formula; space group; method; remark; result
wurtzite ZnSe; P63mc; GGA-PBE; -; conventional cell volume (4 atoms) 94.32 Å³
YZn3Ru2; Cmmm, orthorhombic; r²SCAN; -; "conventional cell volume 197.0 Å³; number of formula units Z 2"
Ba6Ga2I3Br; C2/m; r2SCAN+rVV10; -; "conventional cell volume 1016 Å³; number of formula units Z 2; volume per atom 42.33 Å³"
UZnGa; P6_3/mmc, hexagonal; r²SCAN; doubtful; conventional cell volume (6 atoms) 111.8 Å³
RuPdGaAl; F-43m, cubic; MACE-MPA-0 (machine-learned potential); -; "conventional cell volume 221.9 Å³; number of atoms in the cell 16"
Cs2HgBr; Cmcm, orthorhombic; PET-MAD-S 1.6 (machine-learned potential); -; conventional cell volume (16 atoms) 813.1 Å³
MnB2; Pmmn, orthorhombic; r²SCAN; -; conventional cell volume (6 atoms) 46.66 Å³
Cd3MgS2Te2; R3m, rhombohedral; GGA-PBEsol; -; "conventional cell volume (hexagonal axes) 691.8 Å³; number of atoms in the cell 24"